Simulation summary

Compound; Symmetry; Method; Result
Cs₃Rb(O₂)₂; C2; DFT-r2SCAN; "unit cell volume 403.8 Å³; number of formula units Z 2"
Li2FeSiO4; Pnma; r2SCAN+U; "volume of the unit cell 335.4 Å³; number of formula units Z 4"
La2Si; Cmcm; r2SCAN+SOC; cell volume (12 atoms) 372.0 Å³
CuInSnO4; Imma; SevenNet-0 (machine-learned potential); volume of the unit cell (28 atoms) 373.0 Å³
Sr₂HfTiSe₆; P4mm; optPBE-vdW; "cell volume V 275.4 Å³; number of formula units Z 1; volume per atom 27.54 Å³"
CrTa₈Nb₇S₈; P4mm; r2SCAN+rVV10; "unit cell volume 408.0 Å³; number of formula units Z 1"
Ta₅Si₃N; P6₃/mcm; DFT-r2SCAN; "unit cell volume 257.6 Å³; number of formula units Z 2"
Cs2SeI4; I4/mmm; DFT (LDA); "unit cell volume 639.2 Å³; number of formula units Z 2"